Simulation summary

Ta2NbCo3Si3 in Pnma by r2SCAN => net magnetic moment 0.00 μB/atom